Computed values

| crystal | space group | theory | result | measured |
|---|---|---|---|---|
| As₃Cs₂Mo₃ | P-6m2 | r2SCAN+rVV10 | volumetric mass density 5.82 g/cm^3; decomposition energy ΔEd (compound minus competing phases) -14 meV atom⁻¹; cohesive energy per atom 4.03 eV per atom; electronic density of states at the Fermi level N(EF) 0.35 per eV per atom | - |
| AgCs₂LiPo₂ | P-4m2 | r2SCAN+rVV10 | volumetric mass density 5.97 g/cm^3; decomposition energy ΔEd (compound minus competing phases) 14 meV atom⁻¹; cohesive energy per atom 2.74 eV per atom | - |
| TlSb | Pm-3m | DFT-LDA | volumetric mass density 10.15 g/cm^3; electronic density of states at the Fermi level N(EF) 0.57 per eV per atom | - |
| β-lithium metatitanate | C2/c | r2SCAN meta-GGA | volumetric mass density 3.46 g/cm^3; decomposition energy ΔEd (compound minus competing phases) -56 meV atom⁻¹; cohesive energy per atom 5.60 eV per atom | density = 3.42 g/cm³ |
| NdTeCl | P4/nmm | DFT (PBE) | volumetric mass density 6.15 g/cm^3 | - |
| CeNH | P4/nmm | r2SCAN meta-GGA | volumetric mass density 5.99 g/cm^3; decomposition energy ΔEd (compound minus competing phases) 33 meV atom⁻¹; cohesive energy per atom 4.86 eV per atom | - |
| zirconium triselenide | P2₁/m | r2SCAN+rVV10 | volumetric mass density 5.66 g/cm^3; decomposition energy ΔEd (compound minus competing phases) -62 meV atom⁻¹; cohesive energy per atom 4.76 eV per atom | - |
| stannite CZTSe | - | r2SCAN meta-GGA | volumetric mass density 5.63 g/cm^3; decomposition energy ΔEd (compound minus competing phases) 8 meV atom⁻¹; cohesive energy per atom 3.30 eV per atom; electronic density of states at the Fermi level N(EF) 0.00 per eV per atom | density = 5.67 g/cm³ (stannite, 298 K) |
| Ca₃NTl | Pm-3m | r2SCAN meta-GGA | volumetric mass density 4.73 g/cm^3; decomposition energy ΔEd (compound minus competing phases) 27 meV atom⁻¹; cohesive energy per atom 3.39 eV per atom; electronic density of states at the Fermi level N(EF) 0.55 per eV per atom | - |
| LaTh₂ | Immm | r2SCAN meta-GGA | volumetric mass density 10.10 g/cm^3; decomposition energy ΔEd (compound minus competing phases) 45 meV atom⁻¹; cohesive energy per atom 5.23 eV per atom; electronic density of states at the Fermi level N(EF) 1.36 per eV per atom | - |
| InMg₂ | I4₁/amd | DFT (PBEsol) | volumetric mass density 4.08 g/cm^3; electronic density of states at the Fermi level N(EF) 0.36 per eV per atom | - |
| Hg2SO4 | P2/c | r2SCAN meta-GGA | volumetric mass density 6.98 g/cm^3; cohesive energy per atom 3.23 eV per atom | - |
| BeZr₂ | I4/mcm | r2SCAN meta-GGA | volumetric mass density 5.88 g/cm^3; decomposition energy ΔEd (compound minus competing phases) 23 meV atom⁻¹; cohesive energy per atom 5.14 eV per atom; electronic density of states at the Fermi level N(EF) 0.78 per eV per atom | - |
| CoSiTa₄ | P4/mcc | r2SCAN meta-GGA | volumetric mass density 14.22 g/cm^3; cohesive energy per atom 7.28 eV per atom; electronic density of states at the Fermi level N(EF) 0.71 per eV per atom | - |
| F₁₂HIr₂Na₅ | C2 | DFT (PBEsol) | volumetric mass density 4.52 g/cm^3 | - |
| B₂O₉W₂ | Pc | r2SCAN meta-GGA | volumetric mass density 4.60 g/cm^3; decomposition energy ΔEd (compound minus competing phases) 47 meV atom⁻¹; cohesive energy per atom 6.50 eV per atom | - |